When HfZrN2 in C2/m is calculated with r2SCAN meta-GGA, the cell volume V is 189.2 Å³ and the number of formula units Z is 4. We ran DFT (PBEsol) on tetragonal In$_{5}$As$_{3}$Sb$_{2}$ in I$\bar{4}$m2 and found that its cell volume is 613.1 Å³ and its number of formula units Z is 2. When rhombohedral Zr$_{2}$N$_{2}$ClBr in R3m is calculated with PET-OMat-S+D3(BJ) (machine-learned potential), the unit-cell volume (hexagonal axes) is 321.0 Å³ and the number of formula units Z is 3. When tetragonal europium diselenide (EuSe$_{2}$) in I4/mmm is calculated with DFT (PBEsol), the volume of the conventional unit cell is 280.3 Å³ and the number of formula units Z is 4. We ran MACE-MPA-0 (machine-learned potential) on rhombohedral Ag$_{2}$Co$_{3}$ in R$\bar{3}$m and found that its cell volume V (hexagonal axes) is 208.4 Å³ and its number of atoms in the cell is 15. We ran DFT-LDA on trigonal GeSSe in P3m1 and found that its unit cell volume (3 atoms) is 59.96 Å³. When rhombohedral LaCsSe$_{2}$ in R$\bar{3}$m is calculated with HISS, the unit cell volume (hexagonal axes) is 433.6 Å³ and the number of formula units Z is 3. We ran DFT (PBEsol) on trigonal Pb$_{3}$Nb$_{2}$TiO$_{9}$ in P$\bar{3}$m1 and found that its unit cell volume (15 atoms) is 192.1 Å³. We ran DFT (PBE) on monoclinic TaNb$_{5}$C$_{2}$N$_{4}$ in Cm and found that its cell volume V is 282.6 Å³ and its number of formula units Z is 2. When CsKS2 in Imm2 is calculated with DFT (PBEsol), the volume of the unit cell is 297.7 Å³, the number of formula units Z is 2 and the volume per atom is 37.21 Å³. We ran DFT (PBE) on hexagonal silicon carbide (SiC) in P6$_{3}$mc and found that its volume of the conventional unit cell (Z = 16) is 335.9 Å³. When orthorhombic Fe$_{3}$AuO in Cmcm is calculated with r2SCAN meta-GGA, the cell volume V is 249.2 Å³ and the number of formula units Z is 4. When tetragonal Li$_{2}$InGaTe$_{4}$ in I$\bar{4}$ is calculated with PET-OMat-S (machine-learned potential), the unit cell volume is 519.3 Å³ and the number of formula units Z is 2. We ran DFT (PBEsol) on hexagonal KCoNiIn$_{9}$ in P$\bar{6}$m2 and found that its volume of the unit cell is 276.5 Å³, its number of formula units Z is 1 and its volume per atom is 23.04 Å³. We ran r2SCAN meta-GGA on cubic Rb$_{2}$SF$_{6}$ in Fm$\bar{3}$m and found that its cell volume V is 618.1 Å³, its number of atoms in the cell is 36 and its volume per atom is 17.17 Å³. When Mn2YGe2 in I4/mmm is calculated with r2SCAN meta-GGA, the cell volume V is 181.0 Å³, the number of atoms in the cell is 10 and the volume per atom is 18.10 Å³. When Ca4SSe3 in Cmmm is calculated with r2SCAN meta-GGA, the volume of the unit cell is 405.7 Å³ and the number of atoms in the cell is 16. We ran DFT (PBEsol) on rhombohedral TiTa$_{2}$Nb$_{3}$C$_{3}$ in R3 and found that its volume of the unit cell (hexagonal axes, 27 atoms) is 365.7 Å³ and its volume per atom is 13.55 Å³. We ran CHGNet 0.3.0+D3(BJ) (machine-learned potential) on triclinic Zr$_{3}$Se$_{2}$S$_{4}$ in P$\bar{1}$ and found that its unit cell volume (9 atoms) is 209.4 Å³. We ran r2SCAN+rVV10 on orthorhombic CuGaP in Pmm2 and found that its cell volume is 1277 Å³ and its number of formula units Z is 25. We ran PBE+D3(BJ) on BiTaS4 in Cm and found that its unit-cell volume is 267.4 Å³ and its number of atoms in the cell is 12. When orthorhombic ordered YTe$_{0.25}$S$_{0.75}$ in Cmmm is calculated with DFT (PBEsol), the cell volume V is 357.4 Å³, the number of atoms in the cell is 16 and the volume per atom is 22.34 Å³. We ran r2SCAN+D3(BJ) on trigonal Nb$_{2}$WMoS$_{8}$ in P3m1 and found that its cell volume is 223.6 Å³, its number of formula units Z is 1 and its volume per atom is 18.63 Å³. We ran r2SCAN meta-GGA on tetragonal LaIr$_{2}$B$_{2}$ in I4/mmm and found that its volume of the conventional unit cell (Z = 2) is 156.4 Å³.